DFT (PBEsol) run on CoTe [P63/mmc] finished: volume of the conventional unit cell = 66.86 Å³, number of atoms in the cell = 4
PET-OMAD-S (machine-learned potential) run on TiVSi4 [Amm2] finished: cell volume = 160.0 Å³, number of formula units Z = 2
PET-MAD-S 1.6 (machine-learned potential) run on Ba3Mg2Cu2P4 [P-3m1] finished: unit-cell volume = 264.6 Å³, number of atoms in the cell = 11
PET-OMat-S (machine-learned potential) run on In4Ga3Sb6As [R3m] finished: conventional cell volume (hexagonal axes, Z = 3) = 1375 Å³